Simulation summary

Compound & Space group & Case & Method & Result \\
\hline
ScV₂Al₄ & I4/mmm, #139 & at 8 GPa & PBEsol+DMFT & γ 10.010 mJ/(mol K²) \\
Nb₄Pd & Fmmm, #69 & - & r2SCAN meta-GGA & convex hull distance ΔE_hull 25 meV/atom; atomisation energy per atom 6.10 eV atom⁻¹; electronic density of states at the Fermi level N(E_F) 0.97 per eV per atom; γ_band 11.50 mJ/(mol K²); density 9.19 g/cm³ \\
YTh₃Cr₈Al₆C₆ & Cm, #8 & double counting: fixed, bands: pbesol, kelvin: 600 & PBEsol+DMFT at 600 K with a fixed double counting & magnetic-ion character at the poorer band edge in DMFT, set to 0 if gapless or if a wide band determines the gap 0.00 %; electronic heat capacity coefficient by DMFT 74 mJ/(mol K²) \\
Hf₂Ti₃Sb₂ & C2/m, #12 & - & r2SCAN meta-GGA & convex hull distance ΔE_hull 68 meV/atom; atomisation energy per atom 5.00 eV atom⁻¹; electronic density of states at the Fermi level N(E_F) 0.50 per eV per atom; γ_band 8.19 mJ/(mol K²); density 8.70 g/cm³; formation enthalpy with spin-orbit coupling -0.449 eV atom⁻¹ \\